Calculated properties

| formula | symmetry | expt. | functional | result |
|---|---|---|---|---|
| InAsP (18.75% P)/InAsP (56.25% P) interface, (001) orientation, at the in-plane lattice constant of GaSb | - | - | HSE06 with spin–orbit coupling | conduction band offset Ec(InAs₀.₄₃₇₅P₀.₅₆₂₅) − Ec(InAs₀.₈₁₂₅P₀.₁₈₇₅) 0.161 eV; valence band offset Ev(InAs₀.₈₁₂₅P₀.₁₈₇₅) − Ev(InAs₀.₄₃₇₅P₀.₅₆₂₅) 0.091 eV; calculated bandgap of InAs₀.₈₁₂₅P₀.₁₈₇₅ 0.393 eV; calculated bandgap of InAs₀.₄₃₇₅P₀.₅₆₂₅ 0.645 eV |
| AgMgGaSe3 | Cm | - | r2SCAN+rVV10 | bulk modulus B 56 GPa |
| AuGa₄Pd | P4/mmm, tetragonal | - | r2SCAN | DOS at EF with SOC 0.35 per eV per atom |
| AlHf₃N | Cmcm, orthorhombic | AlHf3N (phase not stated): shear modulus 100 GPa (ceramic), Young's modulus 246 GPa (ceramic) | r2SCAN | G-modulus 108 GPa; Young's modulus E 264 GPa |